We ran r2SCAN on tetragonal Y2TiPt3Ge4 (space group P-4m2, No. 115) and found that its energy above the convex hull is 102 meV per atom, its E_coh is 5.48 eV/atom, its electronic DOS g(EF) is 0.36 per eV per atom, its Sommerfeld parameter γ from the bare DOS at EF is 8.4 mJ/(mol K²), its density is 9.84 g/cm3 and its SOC-corrected formation energy is -0.928 eV/atom. We ran PBEsol+DMFT on tetragonal Sc3RuPt2 (space group P4/mmm, No. 123) and found that its γel is 5.724 mJ/(mol K²). When rhombohedral SrCo2Ga (space group R-3m, No. 166) is calculated with r2SCAN, the energy above the convex hull is 112 meV per atom, the E_coh is 3.66 eV/atom, the electronic DOS g(EF) is 0.37 per eV per atom, the Sommerfeld parameter γ from the bare DOS at EF is 3.48 mJ/(mol K²) and the density is 5.62 g/cm3. We ran r2SCAN on chalcopyrite silver gallium sulfide (AgGaS2) (space group I-42d, No. 122) and found that its heat capacity Cv at 50 K is 32.0 J/(mol K), its heat capacity Cv at 100 K is 56.4 J/(mol K), its heat capacity Cv at 200 K is 82.0 J/(mol K), its heat capacity Cv at 298 K is 90.8 J/(mol K), its heat capacity Cv at 600 K is 97.2 J/(mol K) and its heat capacity Cv at 1000 K is 98.8 J/(mol K). Measurements on it find a heat capacity of 97.6 J/(mol K) (292 K). When amorphous Zr63Si31Hf6 oxide is calculated with r2SCAN+rVV10 (remark: a learned potential made the glass), the S_vib at T = 300 K is 2.12 k_B per atom and the zero-point vibrational energy is 79.2 meV per atom. We ran r2SCAN+rVV10 on a-Hf0.56Al0.24Y0.2O1.362N0.279 (remark: a learned potential made the glass) and found that its S_vib at T = 300 K is 2.32 k_B per atom and its zero-point vibrational energy is 70.8 meV per atom. We ran r2SCAN+rVV10 on tetragonal Ba4ZnIn (space group P4/mmm, No. 123) and found that its energy above the convex hull is 25 meV per atom, its E_coh is 2.48 eV/atom, its electronic DOS g(EF) is 0.61 per eV per atom, its Sommerfeld parameter γ from the bare DOS at EF is 8.64 mJ/(mol K²) and its density is 4.50 g/cm3. When tetragonal Ba2Rh3PtSb4 (space group P-4m2, No. 115) is calculated with r2SCAN, the energy above the convex hull is 43 meV per atom, the E_coh is 4.43 eV/atom, the electronic DOS g(EF) is 0.55 per eV per atom, the Sommerfeld parameter γ from the bare DOS at EF is 12.9 mJ/(mol K²), the density is 8.95 g/cm3 and the SOC-corrected formation energy is -0.789 eV/atom. We ran r2SCAN on tetragonal NiIr4In5 (space group P4/mmm, No. 123) and found that its energy above the convex hull is 77 meV per atom, its E_coh is 4.65 eV/atom, its electronic DOS g(EF) is 0.37 per eV per atom, its Sommerfeld parameter γ from the bare DOS at EF is 8.6 mJ/(mol K²), its density is 14.15 g/cm3 and its SOC-corrected formation energy is -0.120 eV/atom. When trigonal LaMnSbO6 (space group P312, No. 149) is calculated with harmonic phonons (r2SCAN, with PBEsol+U's Born charges), the vibrational entropy S_vib at 298 K (r2SCAN) is 167.4 J/(mol K), the harmonic heat capacity CV at 298 K (r2SCAN) is 166.5 J/(mol K), the r2SCAN wavenumber of the highest optical mode at Γ excluding the non-analytical term is 692 1/cm, the largest-magnitude imaginary frequency in the r2SCAN phonon spectrum (shown as negative, 0 if none) is 0 1/cm, the min ω_opt(Γ) (r2SCAN, < 0 if imaginary) is 120 1/cm and the mean vibrational frequency from the r²SCAN functional is 378 1/cm. We ran r2SCAN on monoclinic ordered LaSn0.5Ge0.5 (space group P2_1/m, No. 11) and found that its energy above the convex hull is 23 meV per atom, its E_coh is 4.66 eV/atom, its electronic DOS g(EF) is 0.72 per eV per atom, its Sommerfeld parameter γ from the bare DOS at EF is 3.40 mJ/(mol K²), its density is 6.56 g/cm3 and its SOC-corrected formation energy is -0.910 eV/atom. When trigonal Ba3MgTe2O9 (space group P-3m1, No. 164) is calculated with r2SCAN, the energy above the convex hull is 96 meV per atom, the E_coh is 4.81 eV/atom, the electronic DOS g(EF) is 0.009 per eV per atom, the Sommerfeld parameter γ from the bare DOS at EF is 0.3 mJ/(mol K²), the density is 6.44 g/cm3 and the SOC-corrected formation energy is -2.274 eV/atom. When tetragonal Sc2ZnGa (space group P4/mmm, No. 123) is calculated with r2SCAN, the energy above the convex hull is 14 meV per atom, the E_coh is 3.64 eV/atom, the electronic DOS g(EF) is 0.62 per eV per atom, the Sommerfeld parameter γ from the bare DOS at EF is 5.84 mJ/(mol K²) and the density is 5.05 g/cm3. We ran r2SCAN on matlockite-type strontium fluorochloride (SrClF) (space group P4/nmm, No. 129) and found that its heat capacity Cv at 50 K is 18.6 J/(mol K), its heat capacity Cv at 100 K is 44.7 J/(mol K), its heat capacity Cv at 200 K is 64.2 J/(mol K), its heat capacity Cv at 298 K is 69.6 J/(mol K), its heat capacity Cv at 600 K is 73.5 J/(mol K) and its heat capacity Cv at 1000 K is 74.4 J/(mol K). When VMoSSe3 (space group P3m1) is calculated with PBEsol+DMFT, the γel is 14.238 mJ/(mol K²). We ran r2SCAN on BaBiO3 (space group R-3) and found that its energy above the convex hull is 138 meV per atom, its E_coh is 4.42 eV/atom, its electronic DOS g(EF) is 0.05 per eV per atom, its Sommerfeld parameter γ from the bare DOS at EF is 0.55 mJ/(mol K²), its density is 7.14 g/cm3 and its SOC-corrected formation energy is -1.760 eV/atom. Experiment gives BaBiO3 (orthorhombic) a density of 7.88 g/cm³.